Computed values

| Formula | Space group | System | Functional | Result |
|---|---|---|---|---|
| NiBa₂Sb₂ | C2/m, no. 12 | - | r2SCAN+rVV10 | electrons per atom (filled shells, Ba 5p) 6.0; band centre from the Fermi level (filled shells, Ba 5p) -13.57 eV; electrons per atom (filled shells, Ni 3d) 9.0; band centre from the Fermi level (filled shells, Ni 3d) -1.20 eV; electrons per atom (filled shells, Sb 5s) 1.8; band centre from the Fermi level (filled shells, Sb 5s) -8.80 eV |
| Nb₂TaS₂Se₄ | P3m1, no. 156 | at the lattice parameters of TaPt₂S₂Se₄ | optB88-vdW | theoretical band gap 0.00 eV |